* Sc(OH)2Br (#94): r2SCAN+rVV10 conventional cell volume (Z = 4) 310.1 Å³, volume per atom 12.92 Å³